Computed values

At the r²SCAN level, BaCu6Te6S (space group P2) shows a bare plasma frequency ω_pl of 0.43 eV, an rms electron group velocity at E_F of 2.71 ×10⁵ m/s, a ρλ of 775 ×10⁻¹⁶ Ω m², a min. plasma freq. of 0.30 eV, an ω_p,max of 0.52 eV and a ρλ product along the best axis of 566 ×10⁻¹⁶ Ω m².

According to r2SCAN+rVV10 shifted to the HSE06 gap, Bi2Te2Se (space group P21/m) has a refractive index n along [100] at λ = 589 nm of 4.05, a real part of the refractive index for E ∥ b at 589 nm of 4.91 and a refractive index at 589 nm normal to the ab plane of 5.67.

According to r2SCAN+rVV10, K3Na2InBr6 (space group C2/m) has an energy separation between the two highest valence bands of 1.50 eV.

At the r²SCAN level, the (110) facet of ullmannite-type IrSbSe (space group P2_13) (outermost layer Se, subsurface Ir2SbSe) shows a Se surface-atom displacement along the outward normal, referenced to the slab center of -0.17 angstrom.

According to PET-MAD-S 1.6 (machine-learned potential), Ti3NbC2N2 (space group R-3m) has a C44 of 192.3 GPa, a ν_VRH of 0.234, an aggregate compressional wave velocity V_P of 9.030 km/s, a polycrystalline transverse sound velocity of 5.324 km/s and a Debye temperature from elastic constants of 810.6 K.

According to r²SCAN, beta-CoAl has a D_calc of 6.27 g/cm^3, an E_hull (compound itself excluded from the hull) of -98 meV atom⁻¹, a cohesive energy (E_coh) of 4.70 eV per atom and a density of states at the Fermi energy of 0.18 per eV per atom. Experiment gives it a density of 6.14 g/cm³ (B2, from lattice parameters).

At the HSE06 level, an aluminum-for-magnesium substitution adjacent to a lithium-for-magnesium substitution in MgO (space group Fm-3m) shows a binding energy E_b (Fermi level at the valence band maximum, positive if bound) of 0.09 eV, a binding energy E_b (Fermi level in the middle of the gap, positive if bound) of 0.43 eV, a binding energy E_b (Fermi level at the conduction band minimum, positive if bound) of 0.43 eV and a binding energy E_b (neutral defects, positive if bound) of 6.60 eV.

According to r2SCAN+rVV10, Sc5ZrN4 (space group F222) has an E_form of -1.79 eV per atom.

According to r²SCAN, Ga3Ge2 (space group P-3m1) has a magnetic moment per atom of 0.00 μ_B/atom.

According to r2SCAN+U, Fe(NH3)2PO4 (space group Pnma) has an EFG tensor eigenvalue V_zz for Fe of -1.46 ×10²¹ V/m², an iron electric field gradient (EFG) asymmetry parameter of 0.93, an EFG tensor eigenvalue V_zz for P of 0.35 ×10²¹ V/m² and a phosphorus electric field gradient (EFG) asymmetry parameter of 0.36.

At the HSE06 level, Y2ZnGa3 (space group P3m1) (remark: doubtful: it includes the strain energy of another functional's geometry) shows an E_form of -0.69 eV per atom.

According to r²SCAN, KFe2Al3Te2 (space group P2/c) has a D_calc of 4.57 g/cm^3, an E_hull (compound itself excluded from the hull) of 243 meV atom⁻¹, a cohesive energy (E_coh) of 3.55 eV per atom and a density of states at the Fermi energy of 0.18 per eV per atom.

At the HSE06 + SOC level, the interface of AlAs0.1875Sb0.8125 with In0.375Ga0.625As0.8125Sb0.1875, coherently strained to (001)-oriented GaSb shows a band offset CBM(second layer) − CBM(first layer) of -1.119 eV, a band offset VBM(first layer) − VBM(second layer) of -0.236 eV, a calculated band gap E_g of the first layer of 1.441 eV and a calculated band gap E_g of the second layer of 0.085 eV.

According to r²SCAN, Sr5ZrTi4O15 (space group Cmmm) has an EFG tensor eigenvalue V_zz for Zr of -10.7 ×10²¹ V/m², a zirconium electric field gradient (EFG) asymmetry parameter of 0.18, a Zr quadrupolar coupling constant C_Q (absolute value) of 45.6 MHz and a highest ν_NQR(Zr) of 13.6 MHz.

At the r²SCAN level, Mn2NbGa (space group Fm-3m) shows an unscreened Drude ħω_p of 4.40 eV, a lowest-energy plasmon of 16.59 eV, a negative of the ratio of the real to the imaginary part of the permittivity at 633 nm of 0.04, a solar absorptance of an opaque sample of 46 %, a daylight transmittance of a 10 nm film of 25 % and a ⟨ε_2^inter⟩ (800–2500 nm) of 23.

According to r²SCAN, the (100) surface of Mn3PdP4 (space group P21/m) has an E_surf of 1.30 J/m^2.